According to r²SCAN, ordered Sr0.25Ca0.75S [#65] (600 K) has a lattice thermal conductivity along the a axis of 4.8 W/m-K, a phonon thermal conductivity along b of 4.2 W/m-K and a κ_ph ∥ c of 5.5 W/m-K.

Experiment gives VN (cubic, Fm-3m) a thermal conductivity of 11.3 W/(m K). According to r²SCAN, vanadium(III) nitride [#109] (300 K) has a κ_L of 130 W/m-K, a lattice thermal conductivity κ_pure of isotopically pure material of 130 W/m-K, a lattice thermal conductivity κ_L for 100 nm grains of 61 W/m-K, a thermal diffusivity due to phonons of 40 mm²/s, an isochoric volumetric heat capacity of 3.22 MJ/(m³ K) and a heat-capacity-weighted anharmonic linewidth-to-frequency ratio in percent of 0.17.

According to r²SCAN+U, 4H-Ba0.5Sr0.5MnO3 (600 K) has a lattice thermal conductivity along the a axis of 2.4 W/m-K, a phonon thermal conductivity along b of 2.4 W/m-K and a κ_ph ∥ c of 2.8 W/m-K.

According to r²SCAN+rVV10, ordered W0.5Mo0.5SeS [#164] (300 K) has a lattice thermal conductivity along the a axis of 87 W/m-K, a phonon thermal conductivity along b of 87 W/m-K and a κ_ph ∥ c of 1.9 W/m-K.

According to r²SCAN+U, Ba3Co3(TeO6)(PO4)2 [P321] (at 300 K) has a lattice thermal conductivity along the a axis of 1.2 W/m-K, a phonon thermal conductivity along b of 1.2 W/m-K and a κ_ph ∥ c of 2.0 W/m-K.

According to r²SCAN, rubidium monouranate [#139] (600 K) has a κ_L of 1.8 W/m-K, a lattice thermal conductivity κ_pure of isotopically pure material of 1.8 W/m-K, a lattice thermal conductivity κ_L for 100 nm grains of 1.6 W/m-K, a thermal diffusivity due to phonons of 0.85 mm²/s, an isochoric volumetric heat capacity of 2.09 MJ/(m³ K) and a heat-capacity-weighted anharmonic linewidth-to-frequency ratio in percent of 7.7.

At the r²SCAN+rVV10 level, Ba4SnP4 [P42/nmc] (at 600 K) shows a κ_L of 0.88 W/m-K, a lattice thermal conductivity κ_pure of isotopically pure material of 0.88 W/m-K, a lattice thermal conductivity κ_L for 100 nm grains of 0.66 W/m-K, a thermal diffusivity due to phonons of 0.70 mm²/s, an isochoric volumetric heat capacity of 1.25 MJ/(m³ K) and a heat-capacity-weighted anharmonic linewidth-to-frequency ratio in percent of 6.7.

At the r²SCAN level, barium iodate [#15] (300 K) shows a κ_L of 1.3 W/m-K, a lattice thermal conductivity κ_pure of isotopically pure material of 1.3 W/m-K, a lattice thermal conductivity κ_L for 100 nm grains of 1.1 W/m-K, a thermal diffusivity due to phonons of 0.73 mm²/s, an isochoric volumetric heat capacity of 1.75 MJ/(m³ K) and a heat-capacity-weighted anharmonic linewidth-to-frequency ratio in percent of 3.7.

According to r²SCAN, CuInSnS4 [#74] (600 K) has a κ_L of 1.9 W/m-K, a lattice thermal conductivity κ_pure of isotopically pure material of 1.9 W/m-K, a lattice thermal conductivity κ_L for 100 nm grains of 1.3 W/m-K, a thermal diffusivity due to phonons of 0.96 mm²/s, an isochoric volumetric heat capacity of 1.95 MJ/(m³ K) and a heat-capacity-weighted anharmonic linewidth-to-frequency ratio in percent of 6.4.

At the r²SCAN level, B3 aluminium arsenide (600 K) shows a κ_L of 41 W/m-K, a lattice thermal conductivity κ_pure of isotopically pure material of 41 W/m-K, a lattice thermal conductivity κ_L for 100 nm grains of 17 W/m-K, a thermal diffusivity due to phonons of 23 mm²/s, an isochoric volumetric heat capacity of 1.75 MJ/(m³ K) and a heat-capacity-weighted anharmonic linewidth-to-frequency ratio in percent of 0.74.

According to r²SCAN+U, Ca5MnO6 [#12] (300 K) has a κ_L of 5.4 W/m-K, a lattice thermal conductivity κ_pure of isotopically pure material of 5.4 W/m-K, a lattice thermal conductivity κ_L for 100 nm grains of 4.1 W/m-K, a thermal diffusivity due to phonons of 2.0 mm²/s, an isochoric volumetric heat capacity of 2.63 MJ/(m³ K) and a heat-capacity-weighted anharmonic linewidth-to-frequency ratio in percent of 4.0.

According to r²SCAN+U, Mn2VO3(PO4) [#8] (300 K) has a lattice thermal conductivity along the a axis of 2.2 W/m-K, a phonon thermal conductivity along b of 2.6 W/m-K and a κ_ph ∥ c of 3.0 W/m-K.

Measurements on B2O3 (amorphous) find a thermal conductivity of 0.58 W/(m K) (300 K). According to r²SCAN, α-boric oxide [#152] (300 K) has a κ_L of 8.9 W/m-K, a lattice thermal conductivity κ_pure of isotopically pure material of 9.2 W/m-K, a lattice thermal conductivity κ_L for 100 nm grains of 7.3 W/m-K, a thermal diffusivity due to phonons of 3.9 mm²/s, an isochoric volumetric heat capacity of 2.25 MJ/(m³ K) and a heat-capacity-weighted anharmonic linewidth-to-frequency ratio in percent of 1.1.

At the r²SCAN+rVV10 level, Te2O3F2 [P-1] (at 300 K) shows a lattice thermal conductivity along the a axis of 2.8 W/m-K, a phonon thermal conductivity along b of 3.3 W/m-K and a κ_ph ∥ c of 2.8 W/m-K.

At the r²SCAN level, GaSnO(BO3) [#62] (600 K) shows a κ_L of 2.7 W/m-K, a lattice thermal conductivity κ_pure of isotopically pure material of 2.8 W/m-K, a lattice thermal conductivity κ_L for 100 nm grains of 2.1 W/m-K, a thermal diffusivity due to phonons of 0.91 mm²/s, an isochoric volumetric heat capacity of 2.99 MJ/(m³ K) and a heat-capacity-weighted anharmonic linewidth-to-frequency ratio in percent of 4.1.

According to r²SCAN, MgScInS4 [Imma] (at 300 K) has a κ_L of 8.7 W/m-K, a lattice thermal conductivity κ_pure of isotopically pure material of 8.8 W/m-K, a lattice thermal conductivity κ_L for 100 nm grains of 4.0 W/m-K, a thermal diffusivity due to phonons of 5.1 mm²/s, an isochoric volumetric heat capacity of 1.71 MJ/(m³ K) and a heat-capacity-weighted anharmonic linewidth-to-frequency ratio in percent of 1.6.

According to r²SCAN+rVV10, Rb3TaS4 [#62] (300 K) has a κ_L of 0.33 W/m-K, a lattice thermal conductivity κ_pure of isotopically pure material of 0.33 W/m-K, a lattice thermal conductivity κ_L for 100 nm grains of 0.31 W/m-K, a thermal diffusivity due to phonons of 0.27 mm²/s, an isochoric volumetric heat capacity of 1.23 MJ/(m³ K) and a heat-capacity-weighted anharmonic linewidth-to-frequency ratio in percent of 6.9.

At the r²SCAN level, AgMgRhF6 [P-31c] (at 300 K) shows a lattice thermal conductivity along the a axis of 2.6 W/m-K, a phonon thermal conductivity along b of 2.6 W/m-K and a κ_ph ∥ c of 1.1 W/m-K.

According to r²SCAN+rVV10, LiAlP2S6 [#15] (300 K) has a lattice thermal conductivity along the a axis of 5.5 W/m-K, a phonon thermal conductivity along b of 5.6 W/m-K and a κ_ph ∥ c of 1.4 W/m-K.

According to r²SCAN, CaPdIrO6 [#163] (300 K) has a lattice thermal conductivity along the a axis of 13 W/m-K, a phonon thermal conductivity along b of 13 W/m-K and a κ_ph ∥ c of 4.3 W/m-K.

According to r²SCAN+U, CaCrF4 [#140] (300 K) has a lattice thermal conductivity along the a axis of 4.6 W/m-K, a phonon thermal conductivity along b of 4.6 W/m-K and a κ_ph ∥ c of 5.4 W/m-K.

At the r²SCAN level, HgGa4P4Se [#160] (300 K) shows a κ_L of 4.5 W/m-K, a lattice thermal conductivity κ_pure of isotopically pure material of 4.6 W/m-K, a lattice thermal conductivity κ_L for 100 nm grains of 3.5 W/m-K, a thermal diffusivity due to phonons of 2.6 mm²/s, an isochoric volumetric heat capacity of 1.71 MJ/(m³ K) and a heat-capacity-weighted anharmonic linewidth-to-frequency ratio in percent of 2.8.

According to r²SCAN, ordered CdSiAs1.5P0.5 [#5] (600 K) has a κ_L of 3.7 W/m-K, a lattice thermal conductivity κ_pure of isotopically pure material of 3.7 W/m-K, a lattice thermal conductivity κ_L for 100 nm grains of 1.7 W/m-K, a thermal diffusivity due to phonons of 2.2 mm²/s, an isochoric volumetric heat capacity of 1.73 MJ/(m³ K) and a heat-capacity-weighted anharmonic linewidth-to-frequency ratio in percent of 2.3.

Experiment gives FeSi2 (Cmce) a thermal conductivity of 11.7 W/(m K) (298 K). According to r²SCAN, FeSi2 [Cmce] (at 300 K) has a κ_L of 27 W/m-K, a lattice thermal conductivity κ_pure of isotopically pure material of 28 W/m-K, a lattice thermal conductivity κ_L for 100 nm grains of 16 W/m-K, a thermal diffusivity due to phonons of 9.9 mm²/s, an isochoric volumetric heat capacity of 2.72 MJ/(m³ K) and a heat-capacity-weighted anharmonic linewidth-to-frequency ratio in percent of 0.32.